First-principles data

Compound; Space group; Theory; Remark; Result
Sc2TiO5; Cmc21; r2SCAN; signs depend on the cell's orientation; "d33 (SHG) 2.42 pm/V; d31 (SHG) 1.20 pm/V; d32 (SHG) 0.13 pm/V"
SnGeSiO6; P312; r2SCAN; signs depend on the cell's orientation; d22 (SHG) 0.39 pm/V
Ag2Ga2TeSe3; C2; r2SCAN; signs depend on the cell's orientation; "d23 (SHG) 60.1 pm/V; d14 (SHG) 45.5 pm/V; d16 (SHG) -33.4 pm/V; d22 (SHG) 19.2 pm/V"
BaCaAuBi; F-43m; r2SCAN; signs depend on the cell's orientation; d14 (SHG) -106 pm/V
Nd2Be2SiO7; P-421m; r2SCAN; signs depend on the cell's orientation; d14 (SHG) 0.55 pm/V
Zn3Te2Se; Cc; r2SCAN; signs depend on the cell's orientation; "d33 (SHG) -48.2 pm/V; d12 (SHG) -33.8 pm/V; d11 (SHG) 33.2 pm/V; d32 (SHG) 23.9 pm/V; d31 (SHG) 23.5 pm/V; d13 (SHG) -0.17 pm/V"